crystal  symmetry  theory  remark  result
LaFeBC  P4/nmm  r2SCAN meta-GGA  -  magnetic moment 0.00 μB per formula unit
Ca8La8Mn7Fe8GeO48  P1  r²SCAN+U  -  net moment m per formula unit 61.00 Bohr magnetons
Rb3TlSn4  Ama2  GGA-PBE  -  magnetic moment 0.00 μB/formula unit
AgSn11O24  P2/m  r2SCAN meta-GGA  -  net moment m per formula unit 0.00 Bohr magnetons
SnGeO3  R-3  r²SCAN+rVV10  -  total spin moment 0.00 μB per formula unit
Fe3PtNi3  I4mm  r2SCAN meta-GGA  another spin order may be lower  total magnetic moment per formula unit 11.44 μB
Ba4Zn5As4O3  I-4m2  r²SCAN+rVV10  -  magnetic moment 0.00 μB/formula unit
Mn2IrNi3Ga2  P-4m2  GGA-PBEsol  doubtful: it relaxed to a cell whose proportions differ from the given one's by over 8%  magnetic moment per formula unit 7.86 μB
Li8TaO6  P-1  r2SCAN meta-GGA  -  total spin moment 0.00 μB per formula unit
vanadium dioxide  Fm-3m  r2SCAN meta-GGA  another spin order may be lower  total spin moment per formula unit 1.00 μB
MgIr4  I4/m  GGA-PBEsol  -  total magnetic moment 0.00 μB per formula unit
Na3AuO2  C2/m  r2SCAN meta-GGA  -  magnetic moment per formula unit 0.00 μB
Y2Os3Be  R-3m  r2SCAN meta-GGA  -  magnetic moment 0.00 μB/formula unit
BaEu2I6  P-31m  r²SCAN+rVV10  -  total magnetic moment 14.00 μB/formula unit
Na5Am3O8  R-3m  r2SCAN meta-GGA  -  net moment per formula unit 16.0 μB
NaGdS2  R-3m  r2SCAN meta-GGA  -  magnetic moment 0.00 μB/formula unit
yttrium nickelate  R-3c  r²SCAN+U  -  total magnetic moment 1.0 μB per formula unit
TiVAl2  I4/mmm  r2SCAN meta-GGA  -  magnetic moment per formula unit 0.34 μB
Pb3In3Mo2S4  P3m1  r2SCAN meta-GGA  -  total magnetic moment per formula unit 0.00 μB
GdThGe4  P6/mmm  r2SCAN meta-GGA  -  total magnetic moment 0.00 μB per formula unit
CuHg(SeO3)2  P21/c  revPBE+D3  in its own antiferromagnetic order  total magnetic moment per formula unit 0.00 μB
Cs3Pt4Sn2  Fmm2  r²SCAN+rVV10  the magnetic order is undecided  magnetic moment 0.6 μB/formula unit
BaAg2Se2  C2/m  r²SCAN+rVV10  -  magnetic moment 0.00 μB per formula unit
GdCuOSe  P4/nmm  HSE06 hybrid DFT  other calculations of this phase find no net moment  total magnetic moment 7.0 μB per formula unit
TlLuF4  Pmc21  optB86b-vdW  -  magnetic moment per formula unit 0.00 μB
Zr3NbMn8  Cm  r2SCAN meta-GGA  -  magnetic moment 4.91 μB/formula unit
MgCo4Ge3  R3  r2SCAN meta-GGA  -  total spin moment 2.35 μB/formula unit
Li3Ru  P63/mmc  DFT-LDA  -  total spin moment 0.00 μB/formula unit
LiCuSiS3  P21  r²SCAN+rVV10  -  magnetic moment per formula unit 0.00 μB
AgInGe2O6  C2/c  HSE06 hybrid DFT  -  total spin moment per formula unit 0.00 μB
SrW2P2  I4/mmm  r2SCAN meta-GGA  -  magnetic moment per formula unit 0.00 μB
BiCu3I6  P-31m  r²SCAN+rVV10  -  total magnetic moment 0.00 μB/formula unit